DFT results

[r2SCAN] NaReO4 (I41/a): mass density = 5.49 g/cm3, energy above the lowest-energy combination of other phases = -191 meV per atom, cohesive energy = 5.31 eV/atom; vs measured: density = 5.24 g/cm³
[r2SCAN] SnGeS2 (P4/mmm): mass density = 4.790 g/cm3, average nearest-neighbor distance ⟨dNN⟩ = 2.807 angstrom, a = 3.972 angstrom, unit-cell edge length c = 5.614 angstrom, ⟨d⟩ from the S site to its 6 NNs = 2.808 angstrom
[r2SCAN] zinc-blende BeO: mass density = 3.04 g/cm3, energy above the lowest-energy combination of other phases = 7 meV per atom, cohesive energy = 6.29 eV/atom; vs measured: BeO (P63mc): density = 3.01 g/cm³ (theoretical density), cohesive energy = 281 kcal/mol
[r2SCAN] LiF (P63/mmc): mass density = 2.31 g/cm3, cohesive energy = 4.37 eV/atom; vs measured: LiF (Fm-3m): density = 2.632 g/cm³; LiF (NaCl structure, Fm-3m): cohesive energy = 4.26 eV per atom
[r2SCAN] FeTiB6 (Pmn21): mass density = 4.55 g/cm3, energy above the lowest-energy combination of other phases = 46 meV per atom, cohesive energy = 6.25 eV/atom, DOS(EF) = 0.12 per eV per atom
[r2SCAN] Co-B-Ti amorphous alloy (20 at.% B and 5 at.% Ti, balance Co) (remark: a learned potential made the glass): ρ = 8.12 g/cm3
[r2SCAN+rVV10] Tl3TeI (C2/m): mass density = 7.715 g/cm3, average nearest-neighbor distance ⟨dNN⟩ = 3.262 angstrom, a = 12.51 angstrom, unit-cell parameter b = 4.609 angstrom, unit-cell edge length c = 13.50 angstrom, cell angle beta (conventional cell) = 106.3 °
[r2SCAN] IrY3O7 (Cmcm): mass density = 6.66 g/cm3, energy above the lowest-energy combination of other phases = -2 meV per atom, cohesive energy = 6.52 eV/atom